Calculated properties

## hexagonal perovskite Ba3MgRu2O9
DFT-r2SCAN results
in-plane electron effective mass m*_ab: 2.6 m_e
m_e*[001]: 11 m_e